Computed values

According to DFT (LDA), monoclinic ordered Ga0.5Al0.5Sb in P2_1/m, #11 has a cell volume of 229.1 Å³ and a number of atoms in the cell of 8.

According to hybrid DFT (HSE06), orthorhombic SnZnAsP in I2_12_12_1, #24 has a unit cell volume (Z = 4) of 384.6 Å³.

According to PET-MAD-S 1.6 (machine-learned potential), monoclinic Sn4CuPd2Ni in C2/m, #12 has a conventional cell volume of 302.9 Å³ and a number of formula units Z of 2.

According to DFT (r2SCAN), orthorhombic SnCuMn2Ge in Pmma, #51 has a cell volume V of 160.6 Å³ and a number of formula units Z of 2.

At the CHGNet 0.3.0 (machine-learned potential) level, orthorhombic InMo3Cr2V6 in Immm, #71 shows a volume of the unit cell (24 atoms) of 340.6 Å³.

At the DFT (r2SCAN) level, monoclinic HfSrO3 in C2/m, #12 shows a unit cell volume (20 atoms) of 301.9 Å³.

According to DFT (LDA), tetragonal PbCa6Sr in P4/mmm, #123 has a cell volume of 277.3 Å³, a number of atoms in the cell of 8 and a volume per atom of 34.67 Å³.

According to DFT (r2SCAN), rhombohedral TiNiO3 in R3c, #161 (remark: not the ground state) has a volume of the unit cell (hexagonal axes) of 299.9 Å³ and a number of atoms in the cell of 30.